Zn4ScY3 (space group R-3m, #166) was studied in DFT-r2SCAN, where its plasma frequency equals 3.89 eV, its v_F,rms equals 3.77 ×10⁵ m/s, its ρ_0λ product equals 13.1 ×10⁻¹⁶ Ω m², its min. plasma freq. equals 3.81 eV, its maximum plasma frequency equals 4.03 eV and its ρλ product along the best axis equals 12.3 ×10⁻¹⁶ Ω m². PdRh2Zr3 (space group Cmmm, #65) was studied in DFT-r2SCAN, where its plasma frequency equals 5.66 eV, its v_F,rms equals 4.79 ×10⁵ m/s, its ρ_0λ product equals 7.67 ×10⁻¹⁶ Ω m², its min. plasma freq. equals 4.77 eV, its maximum plasma frequency equals 6.15 eV and its ρλ product along the best axis equals 6.72 ×10⁻¹⁶ Ω m². Ca6Au5As (space group Immm) was studied in DFT-r2SCAN, where its plasma frequency equals 3.73 eV, its v_F,rms equals 5.50 ×10⁵ m/s, its ρ_0λ product equals 21.1 ×10⁻¹⁶ Ω m², its min. plasma freq. equals 2.84 eV, its maximum plasma frequency equals 4.35 eV and its ρλ product along the best axis equals 16.7 ×10⁻¹⁶ Ω m². Ti2Ta4C3As3 (space group C2/c) was studied in DFT-r2SCAN, where its plasma frequency equals 3.69 eV, its v_F,rms equals 5.75 ×10⁵ m/s, its ρ_0λ product equals 21.4 ×10⁻¹⁶ Ω m², its min. plasma freq. equals 3.60 eV, its maximum plasma frequency equals 3.86 eV and its ρλ product along the best axis equals 20.1 ×10⁻¹⁶ Ω m². Within DFT-r2SCAN, Pt3W (space group I4/mmm, #139) is found to have a plasma frequency of 5.07 eV, a v_F,rms of 4.68 ×10⁵ m/s, a ρ_0λ product of 9.77 ×10⁻¹⁶ Ω m², a min. plasma freq. of 3.89 eV, a maximum plasma frequency of 5.56 eV and a ρλ product along the best axis of 8.14 ×10⁻¹⁶ Ω m². Within DFT-r2SCAN, GaZn2Ag3Mg3 (space group P-62m, #189) is found to have a plasma frequency of 5.81 eV, a v_F,rms of 9.02 ×10⁵ m/s, a ρ_0λ product of 14.3 ×10⁻¹⁶ Ω m², a min. plasma freq. of 5.62 eV, a maximum plasma frequency of 6.16 eV and a ρλ product along the best axis of 11.9 ×10⁻¹⁶ Ω m². NbZrHf2 (space group P4/mmm, #123) was studied in DFT-r2SCAN, where its plasma frequency equals 4.74 eV, its v_F,rms equals 3.63 ×10⁵ m/s, its ρ_0λ product equals 8.47 ×10⁻¹⁶ Ω m², its min. plasma freq. equals 4.28 eV, its maximum plasma frequency equals 4.96 eV and its ρλ product along the best axis equals 7.72 ×10⁻¹⁶ Ω m². Sc4CP2 (space group Pbam) was studied in DFT-r2SCAN, where its plasma frequency equals 2.28 eV, its v_F,rms equals 2.45 ×10⁵ m/s, its ρ_0λ product equals 25.2 ×10⁻¹⁶ Ω m², its min. plasma freq. equals 1.69 eV, its maximum plasma frequency equals 2.63 eV and its ρλ product along the best axis equals 19.9 ×10⁻¹⁶ Ω m². Within DFT-r2SCAN, Nb3C2P (space group P63/mmc, #194) is found to have a plasma frequency of 4.24 eV, a v_F,rms of 4.17 ×10⁵ m/s, a ρ_0λ product of 12.5 ×10⁻¹⁶ Ω m², a min. plasma freq. of 3.78 eV, a maximum plasma frequency of 5.03 eV and a ρλ product along the best axis of 9.21 ×10⁻¹⁶ Ω m². Within DFT-r2SCAN, PdV2C (space group P63/mmc, #194) is found to have a plasma frequency of 4.39 eV, a v_F,rms of 3.41 ×10⁵ m/s, a ρ_0λ product of 9.26 ×10⁻¹⁶ Ω m², a min. plasma freq. of 3.53 eV, a maximum plasma frequency of 4.76 eV and a ρλ product along the best axis of 7.88 ×10⁻¹⁶ Ω m². InRuY (space group P21/m, #11) was studied in DFT-r2SCAN, where its plasma frequency equals 2.71 eV, its v_F,rms equals 3.03 ×10⁵ m/s, its ρ_0λ product equals 22.1 ×10⁻¹⁶ Ω m², its min. plasma freq. equals 2.35 eV, its maximum plasma frequency equals 3.06 eV and its ρλ product along the best axis equals 17.1 ×10⁻¹⁶ Ω m². Ba5P (space group P4/mmm, #123) was studied in DFT-r2SCAN, where its plasma frequency equals 1.18 eV, its v_F,rms equals 2.43 ×10⁵ m/s, its ρ_0λ product equals 96.5 ×10⁻¹⁶ Ω m², its min. plasma freq. equals 0.12 eV, its maximum plasma frequency equals 1.44 eV and its ρλ product along the best axis equals 64.7 ×10⁻¹⁶ Ω m². Within DFT-r2SCAN, IrMoVTi (space group F-43m, #216) is found to have a plasma frequency of 2.88 eV, a v_F,rms of 4.22 ×10⁵ m/s and a ρ_0λ product of 26.9 ×10⁻¹⁶ Ω m². Within DFT-r2SCAN, Rh2Co7Fe (space group P-1, #2) is found to have a plasma frequency of 5.33 eV, a v_F,rms of 4.22 ×10⁵ m/s, a ρ_0λ product of 9.54 ×10⁻¹⁶ Ω m², a min. plasma freq. of 5.14 eV, a maximum plasma frequency of 5.67 eV and a ρλ product along the best axis of 8.84 ×10⁻¹⁶ Ω m². Within DFT-r2SCAN, Mg2SrSi2 (space group P21/m, #11) is found to have a plasma frequency of 2.26 eV, a v_F,rms of 5.43 ×10⁵ m/s, a ρ_0λ product of 62.3 ×10⁻¹⁶ Ω m², a min. plasma freq. of 0.63 eV, a maximum plasma frequency of 3.68 eV and a ρλ product along the best axis of 26.3 ×10⁻¹⁶ Ω m². RhNiMgO4 (space group Imma, #74) was studied in r2SCAN+U, where its plasma frequency equals 1.32 eV, its v_F,rms equals 1.27 ×10⁵ m/s, its ρ_0λ product equals 40.3 ×10⁻¹⁶ Ω m², its min. plasma freq. equals 1.21 eV, its maximum plasma frequency equals 1.47 eV and its ρλ product along the best axis equals 36.5 ×10⁻¹⁶ Ω m². Within DFT-r2SCAN, AmCe2N3 (space group Immm, #71) is found to have a plasma frequency of 1.45 eV, a v_F,rms of 1.01 ×10⁵ m/s, a ρ_0λ product of 30.4 ×10⁻¹⁶ Ω m², a min. plasma freq. of 0.63 eV, a maximum plasma frequency of 2.17 eV and a ρλ product along the best axis of 13.3 ×10⁻¹⁶ Ω m². Y3AgAu2Zn2In (space group Amm2) was studied in DFT-r2SCAN, where its plasma frequency equals 3.88 eV, its v_F,rms equals 4.25 ×10⁵ m/s, its ρ_0λ product equals 16.5 ×10⁻¹⁶ Ω m², its min. plasma freq. equals 2.68 eV, its maximum plasma frequency equals 5.40 eV and its ρλ product along the best axis equals 8.60 ×10⁻¹⁶ Ω m². Zr2TiIr3 (space group Imma) was studied in DFT-r2SCAN, where its plasma frequency equals 3.34 eV, its v_F,rms equals 4.12 ×10⁵ m/s, its ρ_0λ product equals 22.1 ×10⁻¹⁶ Ω m², its min. plasma freq. equals 3.26 eV, its maximum plasma frequency equals 3.45 eV and its ρλ product along the best axis equals 19.8 ×10⁻¹⁶ Ω m². Within r2SCAN+rVV10, Bi2Sn2Hg (space group P4/mbm, #127) is found to have a plasma frequency of 5.63 eV, a v_F,rms of 8.73 ×10⁵ m/s, a ρ_0λ product of 14.7 ×10⁻¹⁶ Ω m², a min. plasma freq. of 4.79 eV, a maximum plasma frequency of 7.02 eV and a ρλ product along the best axis of 9.79 ×10⁻¹⁶ Ω m². PtMgSr2 (space group Cmcm, #63) was studied in DFT-r2SCAN, where its plasma frequency equals 3.05 eV, its v_F,rms equals 4.03 ×10⁵ m/s, its ρ_0λ product equals 24.1 ×10⁻¹⁶ Ω m², its min. plasma freq. equals 2.96 eV, its maximum plasma frequency equals 3.17 eV and its ρλ product along the best axis equals 22.8 ×10⁻¹⁶ Ω m². Within DFT-r2SCAN, VCrMn2Se6 (space group R3, #146) is found to have a plasma frequency of 1.22 eV, a v_F,rms of 1.70 ×10⁵ m/s, a ρ_0λ product of 59.3 ×10⁻¹⁶ Ω m², a min. plasma freq. of 1.22 eV, a maximum plasma frequency of 1.24 eV and a ρλ product along the best axis of 58.7 ×10⁻¹⁶ Ω m². CuPSe (space group Pnma, #62) was studied in DFT-r2SCAN, where its plasma frequency equals 1.51 eV, its v_F,rms equals 3.13 ×10⁵ m/s, its ρ_0λ product equals 74.2 ×10⁻¹⁶ Ω m², its min. plasma freq. equals 1.16 eV, its maximum plasma frequency equals 2.02 eV and its ρλ product along the best axis equals 46.7 ×10⁻¹⁶ Ω m². AlMoNbTi (space group F-43m, #216) was studied in DFT-r2SCAN, where its plasma frequency equals 1.20 eV, its v_F,rms equals 3.23 ×10⁵ m/s and its ρ_0λ product equals 122 ×10⁻¹⁶ Ω m².